PbSr₄O₅ (space group I4) by DFT (r2SCAN) (remark: doubtful) => hole eff. mass (directional harmonic avg.) 0.835 m_0
Si₂STeSe₂ (space group Cm) by r²SCAN+rVV10 (remark: doubtful) => hole eff. mass (directional harmonic avg.) 1.589 m_0
ordered NaSe₀.₅S₀.₅ (space group P6₃mc) by DFT-PBEsol => hole eff. mass (directional harmonic avg.) 0.653 m_0
AlTl₂NaF₆ (space group Fm-3m) by r²SCAN+rVV10 => hole eff. mass (directional harmonic avg.) 1.090 m_0
CdMgSeS (space group I4₁md) by DFT (LDA) => hole eff. mass (directional harmonic avg.) 0.384 m_0, frequency of the highest optical mode at Γ in the computed cell 276.5 cm^-1, GH 44.33 GPa, Young's modulus (Voigt–Reuss–Hill average) 112.4 GPa, enthalpy of mixing ΔH_mix from the I41/amd end members MgCdS₂ and MgCdSe₂ 10.96 meV/atom, νH 0.267
Sn₅Al₆ (space group R-3c) by DFT (LDA) (remark: doubtful: the gap is so narrow that the bands may be inverted) => hole eff. mass (directional harmonic avg.) 0.092 m_0
chalcopyrite magnesium silicon arsenide by TPSS => hole eff. mass (directional harmonic avg.) 0.246 m_0
In₂HgMgF₁₀ (space group P-1) by DFT (r2SCAN) (remark: doubtful) => hole eff. mass (directional harmonic avg.) 5.472 m_0
AgLiSO₄ (space group I-4) by PBEsol+D3 (remark: doubtful) => hole eff. mass (directional harmonic avg.) 6.088 m_0
wolframite-type gallium tantalate (space group P2/c), +3% biaxial strain parallel to (001), zero out-of-plane strain by DFT (r2SCAN) (remark: doubtful) => hole eff. mass (directional harmonic avg.) 1.911 m_0
ZnBa₂O₃ (space group Immm), +2% uniaxial deformation along [100], cell otherwise fixed by PBEsol+D3(BJ) => hole eff. mass (directional harmonic avg.) 1.435 m_0, E_strained − E_unstrained 2.724 meV/atom, axial stress under uniaxial loading (tensile positive) 2.522 GPa
AuCuRb₂O₄ (space group Amm2) by r²SCAN+D3(BJ) (remark: doubtful) => hole eff. mass (directional harmonic avg.) 2.225 m_0
Rb2TlI3 (space group Immm) by TASK (remark: doubtful) => hole eff. mass (directional harmonic avg.) 1.375 m_0
Pb₂SeBr₂ (space group R-3m), -3.6% uniaxial deformation along [1-100], cell otherwise fixed by DFT (LDA) => hole eff. mass (directional harmonic avg.) 0.419 m_0
GaAlIn₂Se₆ (space group R3m), -0.75% [11-20] uniaxial strain by r²SCAN+D3(BJ) => hole eff. mass (directional harmonic avg.) 0.707 m_0, E_strained − E_unstrained 0.404 meV/atom, axial stress under uniaxial loading (tensile positive) -0.647 GPa
ordered Ca₂Se₀.₅S₂.₅ (space group Cm) by OFR2 => hole eff. mass (directional harmonic avg.) 0.391 m_0
BeNaAs (space group P4/nmm) by LDA+SOC => hole eff. mass (directional harmonic avg.) 0.250 m_0
AlInY₂S₆ (space group R3) by DFT-PBEsol => hole eff. mass (directional harmonic avg.) 0.497 m_0, GH 21.91 GPa, Young's modulus (Voigt–Reuss–Hill average) 59.89 GPa, C11 121.4 GPa, C12 77.32 GPa
C₁₄H₁₆Cl₂N₂O₆ (space group P-1), ε_biax = +1.2% in the (100) plane by rVV10 => hole eff. mass (directional harmonic avg.) 3.564 m_0, E_strained − E_unstrained 0.183 meV/atom, half-trace of the in-plane stress tensor (compression negative) 0.260 GPa
Li₂AgNa₃Sb₂ (space group P3m1) by DFT (r2SCAN) => hole eff. mass (directional harmonic avg.) 0.221 m_0, frequency of the highest optical mode at Γ in the computed cell 342.4 cm^-1
ordered Ga₀.₄Al₀.₆N (space group C2/m) by DFT-PBEsol (remark: doubtful) => hole eff. mass (directional harmonic avg.) 0.693 m_0
C₈H₈I₄ (space group P2₁/c) by r²SCAN+D3(BJ) => hole eff. mass (directional harmonic avg.) 1.260 m_0
carbon dioxide (space group P4₂/mnm), under an applied pressure of 0.5 GPa by rVV10 (remark: doubtful) => hole eff. mass (directional harmonic avg.) 2.929 m_0
ordered ZnS₀.₆Te₀.₄ (space group Imm2) by DFT (LDA) => hole eff. mass (directional harmonic avg.) 0.379 m_0
Ag₂KPCl₆ (space group R3), +3% biaxial strain parallel to (0001), zero out-of-plane strain by vdW-DF2 (remark: doubtful) => hole eff. mass (directional harmonic avg.) 1.948 m_0
Zn₃Cd₂MgO₆ (space group R3) by DFT-PBEsol => hole eff. mass (directional harmonic avg.) 0.413 m_0
Al₃PAsSb (space group P3m1) by DFT-PBEsol => hole eff. mass (directional harmonic avg.) 0.247 m_0, GH 36.50 GPa, Young's modulus (Voigt–Reuss–Hill average) 92.85 GPa, C11 122.3 GPa, C12 42.34 GPa
ScSeCl7 (space group P1), on the lattice of AlSeCl7 by SG4 (remark: doubtful) => hole eff. mass (directional harmonic avg.) 6.884 m_0
SiBiTe3 (space group P-31m) by DFT (LDA) => hole eff. mass (directional harmonic avg.) 0.284 m_0
NaKO₆At₂ (space group R3) by DFT (r2SCAN) => hole eff. mass (directional harmonic avg.) 0.299 m_0, frequency of the highest optical mode at Γ in the computed cell 718.0 cm^-1, enthalpy of mixing ΔH_mix from the R3c end members KO₃At and NaO₃At 12.45 meV/atom
Sc6S2Se2Te5 (space group C2/m) by DFT (r2SCAN) => hole eff. mass (directional harmonic avg.) 0.323 m_0
Cs2PbTe2 (space group Ibam), +2.4% biaxial strain in the (001) plane, other dimensions held by hybrid DFT (HSE06) (remark: doubtful) => hole eff. mass (directional harmonic avg.) 4.705 m_0